Calculated properties

Calculations on BaAl4 (I4/mmm) with PET-OMAD-S (machine-learned potential) yield a unit-cell volume of 229.4 Å³ and a number of atoms in the cell of 10. With PBEsol, we obtain for Cu₈SiGe₃S₁₂ (#1) a unit-cell volume of 444.8 Å³ and a number of atoms in the cell of 24. With BEEF-vdW, we obtain for In₂Ga₂AlAs₅ (#160) a unit-cell volume (hexagonal axes) of 793.3 Å³ and a number of atoms in the cell of 30. With BLYP, we obtain for double perovskite Ba₂ZnWO₆ a unit-cell volume (40 atoms) of 579.8 Å³ and a volume per atom of 14.49 Å³. Calculations on TlGe2Sb (I-42d) with SevenNet-l3i5 (machine-learned potential) yield a unit-cell volume of 494.6 Å³ and a number of formula units Z of 4. Calculations on GaAl₃As₄ (#38) with PBE yield a unit-cell volume of 380.2 Å³, a number of atoms in the cell of 16 and a volume per atom of 23.76 Å³. With HSE06, we obtain for MgHg₂S₃ (#9) a unit-cell volume (24 atoms) of 594.8 Å³. Calculations on BiCu₂SbS₄ (#8) with r2SCAN+D4 yield a unit-cell volume of 340.6 Å³ and a number of atoms in the cell of 16. Calculations on Pb₃SnTe₄ (#221) with r2SCAN+rVV10 yield a unit-cell volume (Z = 1) of 268.9 Å³ and a volume per atom of 33.61 Å³. With MS-PBEl, we obtain for MoRh₂ (#71) a unit-cell volume of 85.25 Å³ and a number of formula units Z of 2. Calculations on Hf2PdPt (Amm2) with r²SCAN yield a unit-cell volume of 148.6 Å³, a number of formula units Z of 2 and a volume per atom of 18.57 Å³. With MACE-MPA-0 (machine-learned potential), we obtain for GaAlO₃ (#167) a unit-cell volume (hexagonal axes, 30 atoms) of 284.4 Å³. Calculations on Sc₂Ti₃O₉ (#63) with r²SCAN yield a unit-cell volume of 676.5 Å³ and a number of atoms in the cell of 56. With r²SCAN, we obtain for GaAl3P2Sb2 (P-4m2) a unit-cell volume (8 atoms) of 196.2 Å³. With PBE, we obtain for GaB₂N₂P (#156) a unit-cell volume (Z = 1) of 59.52 Å³. With PET-OMAD-S (machine-learned potential), we obtain for cubic GaN a unit-cell volume of 91.07 Å³ and a number of formula units Z of 4. Calculations on Al₃AsP₂O₁₂ (#5) with PBEsol yield a unit-cell volume (36 atoms) of 482.3 Å³. With vdW-DF3-opt2, we obtain for CaMg₅P₄ (#164) a unit-cell volume (Z = 1) of 203.6 Å³ and a volume per atom of 20.36 Å³. With EAM (force field), we obtain for PtCo₂Pd (#99) a unit-cell volume (4 atoms) of 51.85 Å³ and a volume per atom of 12.96 Å³. With r²SCAN, we obtain for Y₂RhPd (#225) a unit-cell volume (16 atoms) of 330.3 Å³ and a volume per atom of 20.64 Å³. With r2SCAN+D4, we obtain for PI₄Cl₃ (#2) a unit-cell volume (16 atoms) of 640.0 Å³. With MS-B86bl, we obtain for AlSc₂In (#47) a unit-cell volume of 84.75 Å³ and a number of formula units Z of 1. With PET-OMat-S (machine-learned potential), we obtain for Mg2ZnCd3Se6 (P1) a unit-cell volume of 333.3 Å³ and a number of atoms in the cell of 12. Calculations on AgHg₂AlSe₄ (#121) with HSE06 yield a unit-cell volume of 433.3 Å³, a number of atoms in the cell of 16 and a volume per atom of 27.08 Å³. Calculations on K₃LuNb₂O₈ (#164) with r²SCAN yield a unit-cell volume (14 atoms) of 239.5 Å³. Calculations on La₃RhSi₂ (#62) with r²SCAN yield a unit-cell volume (Z = 4) of 627.6 Å³ and a volume per atom of 26.15 Å³. With EAM (force field), we obtain for FeCo2 (R3m) a unit-cell volume (hexagonal axes) of 216.6 Å³, a number of atoms in the cell of 18 and a volume per atom of 12.04 Å³. Calculations on Si₂As₂H₇ (#2) with r²SCAN yield a unit-cell volume (Z = 2) of 356.0 Å³. With PET-OMat-S (machine-learned potential), we obtain for Mn₂Pt₃Ni₃ (#1) (remark: doubtful) a unit-cell volume (8 atoms) of 107.7 Å³. With HSE06, we obtain for KScTa₂O₇ (#119) a unit-cell volume (Z = 2) of 283.1 Å³ and a volume per atom of 12.87 Å³. Calculations on Pd₂CuAl₃ (#164) with PBEsol yield a unit-cell volume of 82.28 Å³, a number of atoms in the cell of 6 and a volume per atom of 13.71 Å³. Calculations on Mg₂NbBO₆ (#62) with r²SCAN yield a unit-cell volume (40 atoms) of 396.8 Å³.